DFT results

MS2 run on HfTiGeSi3 (space group C2, no. 5) finished: DOS within ~0.4 eV of EF = 0.335 states/eV per atom
r2SCAN run on CsCl-type CaTl finished: Bader volume averaged over Ca sites = 15.7 Å^3, Bader volume averaged over Tl sites = 41.7 Å^3
r2SCAN+rVV10 run on InSb2Se3 (space group P-3m1, no. 164) finished: volumetric mass density = 5.99 g/cc, signed distance to the hull of all other phases (positive above) = 26 meV per atom, cohesion energy = 3.11 eV atom⁻¹, DOS at the Fermi level = 0.01 per eV per atom
r2SCAN run on Mg2Ir5ZnB2 (space group P4/mbm, no. 127) finished: position of the reflectivity dip = 530 nm, reflectivity at the dip wavelength = 39 %
a dielectric-dependent hybrid + spin-orbit coupling run on junction between YScO3 and BiAl0.75Y0.25O3 grown on SrTiO3(001) (remark: this method failed a lab check: barrier for electrons) finished: band offset CBM(BiAl0.75Y0.25O3) − CBM(YScO3) = -2.721 eV
r2SCAN+U run on Tl2NiCo3F12 (space group C2/m, no. 12) finished: calculated smallest valence-to-conduction band separation at the same k-point = 1.20 eV, calculated energy gap including spin-orbit interaction = 0.77 eV
r2SCAN+rVV10 run on hexagonal TaSi2(10-10)/rhombohedral RbNdSe2(10-14) (remark: this method failed a lab check: work of separation) finished: work of separation W_sep = 1.31 J m-2
r2SCAN with HSE06 band edges run on Hf2Pd2AlSb (space group I-42d, no. 122), Ge-for-Sb substitution finished: (0/-) defect level above the top of the valence band = 0.05 eV, (0/-) defect level below the bottom of the conduction band = 0.64 eV
r2SCAN run on SmMo2SbO9 (space group C2/c, no. 15) finished: B0 = 50 GPa
HSE06 run on C16H13ClINO (space group P-1, no. 2) finished: calculated smallest valence-to-conduction band separation at the same k-point = 3.74 eV, calculated energy gap including spin-orbit interaction = 3.66 eV, calculated lowest direct bandgap including spin-orbit interaction = 3.73 eV
r2SCAN0 run on Cd6Hg2Se5Te3 (space group P3m1, no. 156) finished: calculated energy band gap = 1.15 eV
r2SCAN run on Ca70Zr30 glass (remark: a learned potential made the glass; the alloy has partly unmixed) finished: specific mass = 2.48 g/cc
r2SCAN+rVV10 run on amorphous Ge28As31Te16Se25 (at.%) (remark: a learned potential made the glass) finished: harmonic specific heat at 500 K = 0.292 J g⁻¹ K⁻¹, harmonic specific heat at 600 K = 0.294 J g⁻¹ K⁻¹
r2SCAN run on KCuO (space group I4/mmm, no. 139) finished: G-modulus = 15.3 GPa, E = 40.1 GPa, Poisson ratio = 0.31, volumetric mass density = 3.36 g/cc, inverse volume compressibility = 35.4 GPa, universal anisotropy index A^U = 1.1 [experiment: KCuO (KAgO type, I-4m2): density = 3.32 g/cm³ (X-ray density)]
HSE06 run on NiPSe3 (space group R-3, no. 148) finished: calculated energy band gap = 2.41 eV [experiment: NiPSe3 (C2/m): optical gap = 1.2 eV]
r2SCAN run on Mn5Fe (space group Cmmm, no. 65) finished: B0 = 92 GPa
r2SCAN+rVV10 run on C15H22O2 (space group P21) finished: density of states effective mass for electrons = 8.9 m0, effective density of states at the conduction band edge at 300 K = 6.7e+20 cm^-3, energy offset of the second conduction band from the first = 0.16 eV, hole mass = 14 m0, valence band DOS mass = 16 m0, Nv at 300 K = 1.6e+21 cm^-3
r2SCAN run on Ba2CaAu4Sn3 (space group P-4m2, no. 115) finished: Drude plasma energy ħΩ_p = 3.53 eV, root-mean-square Fermi velocity = 5.72 ×10⁵ m/s, interconnect figure of merit ρλ = 23.9 ×10⁻¹⁶ Ω m², smallest intraband plasma frequency = 2.90 eV, largest principal plasma frequency = 3.81 eV, best-axis ρλ = 20.5 ×10⁻¹⁶ Ω m²
r2SCAN run on MoOs3 (space group Pmmn, no. 59), (100)-plane biaxial strain: +0.75% finished: unit cell dimension a = 4.345 Å, unit-cell edge length b = 5.550 Å, unit-cell edge length c = 4.819 Å, volumetric mass density = 19.05 g/cc, mean nearest-neighbour (NN) spacing = 2.695 Å, smallest first-neighbour distance of molybdenum = 2.698 Å
r2SCAN run on La2Ni2Zn (space group P4/mbm, no. 127) finished: ħω_p (intraband, unscreened) = 3.69 eV, minimum unscreened plasma energy over polarizations = 3.53 eV, energy of the lowest plasmon mode = 12.11 eV, Q_LSP (−ε′/ε″) at 633 nm = 0.27, solar absorptivity of the opaque material = 36 %, luminous transmittance T_lum for a 10 nm thin film = 22 %
r2SCAN run on amorphous Al0.3Si0.28Ba0.22B0.2O1.02N0.34 (remark: a learned potential made the glass) finished: static relative permittivity = 8.830
HSE06 run on TaCoSi (space group F-43m), Mo substituting for Ta, 1 in 8 (remark: doubtful: it includes the strain energy of another functional's geometry) finished: energy of substitution = 1.92 eV
r2SCAN+rVV10 run on SmPaSe4 (space group C2/m, no. 12) finished: Bader volume averaged over Sm sites = 18.8 Å^3, Bader volume averaged over Pa sites = 20.1 Å^3, Bader volume averaged over Se sites = 36.6 Å^3
r2SCAN run on Sc5HfIr6 (space group Immm) finished: ε″ (interband, 3 eV) = 7.6, ε″ (interband, 5 eV) = 19